First-principles data

[PET-OMat-S (machine-learned potential)] HfGeO4 (I4_1/a), ε_[100] = +1.2%, uniaxial: strain-induced change in total energy = 1.415 meV per atom, uniaxial normal stress (compression negative) = 3.655 GPa
[r2SCAN+D3(BJ)-ATM+SOC] In6P3AsSb2 (P3m1), -1.5% uniaxial strain along [1-100], other dimensions held: strain-induced change in total energy = 2.032 meV per atom, uniaxial normal stress (compression negative) = -1.521 GPa
[PBEsol] guanajuatite (Bi2Se3), ε_biax = +1.5% in the (001) plane, all other strains zero: strain-induced change in total energy = 2.692 meV per atom, direction-averaged in-plane stress σip (positive for tension) = 1.040 GPa
[PET-OMat-S (machine-learned potential)] ordered Mg0.6Hg0.4S0.2Te0.8 (R3m), ε_[1-100] = +1%, uniaxial: strain-induced change in total energy = 0.425 meV per atom, uniaxial normal stress (compression negative) = 0.390 GPa
[vdW-DF2] AlInSbBi (Pmm2), ε_biax = -2.4% in the (010) plane: strain-induced change in total energy = 8.711 meV per atom, direction-averaged in-plane stress σip (positive for tension) = -1.474 GPa
[rVV10] FeCoPd6 (P4/mmm), ε_biax = -1.5% in the (001) plane: strain-induced change in total energy = 3.858 meV per atom, direction-averaged in-plane stress σip (positive for tension) = -2.700 GPa
[PBEsol] Sr4ZrPb3O12 (P-1), ε_biax = +1.6% in the (010) plane, all other strains zero: strain-induced change in total energy = 6.465 meV per atom, direction-averaged in-plane stress σip (positive for tension) = 4.338 GPa
[vdW-DF2] ordered CaHf0.5Ti0.5O3 (I4/m), ε_[100] = +0.8%, uniaxial: strain-induced change in total energy = 0.437 meV per atom, uniaxial normal stress (compression negative) = 1.525 GPa
[GFN1-xTB (tight binding)] GaAl5P4As2 (Cm), ε_biax = +2% in the (001) plane: strain-induced change in total energy = 6.074 meV per atom, direction-averaged in-plane stress σip (positive for tension) = 2.168 GPa
[SevenNet-l3i5 (machine-learned potential)] ordered Zr0.5Ti3.5AuAg (I4mm), ε_biax = +2.25% in the (001) plane, all other strains zero: strain-induced change in total energy = 13.96 meV per atom, direction-averaged in-plane stress σip (positive for tension) = 5.305 GPa
[Tersoff (force field)] SiO2 (C2), ε_biax = -1.6% in the (010) plane: strain-induced change in total energy = 3.029 meV per atom, direction-averaged in-plane stress σip (positive for tension) = -1.857 GPa
[GAM] ordered AlAs0.5Sb0.5 (P-4m2), ε_[110] = -1%, uniaxial: strain-induced change in total energy = 0.581 meV per atom, uniaxial normal stress (compression negative) = -0.641 GPa
[PBEsol] ordered Cd0.75Hg0.25Se (Pm), ε_biax = -3.6% in the (100) plane: strain-induced change in total energy = 20.20 meV per atom, direction-averaged in-plane stress σip (positive for tension) = -3.109 GPa
[PBEsol] rhombohedral perovskite BiAlO3, ε_[11-20] = -1.2%, uniaxial: strain-induced change in total energy = 1.239 meV per atom, uniaxial normal stress (compression negative) = -2.793 GPa
[r2SCAN+rVV10] Ni2Ag2In5Bi (P3m1), ε_biax = +1.5% in the (0001) plane: strain-induced change in total energy = 3.152 meV per atom, direction-averaged in-plane stress σip (positive for tension) = 1.622 GPa
[PET-MAD-S 1.6 (machine-learned potential)] RhCu7 (Fm-3m), ε_biax = -1% in the (001) plane: strain-induced change in total energy = 1.237 meV per atom, direction-averaged in-plane stress σip (positive for tension) = -1.755 GPa